Simulation summary

Calculations on bromellite (beryllium oxide) (on the r2SCAN structure) with r2SCAN with independent particles and HSE06's gap, at 589 nm yield an index of refraction of 1.69 and a birefringence Δn of 0.0135. Measurements on BeO (P63mc) find a refractive index of 1.719 (bromellite (wurtzite type), at 589 nm) and a size of the birefringence of 0.014 (single crystal).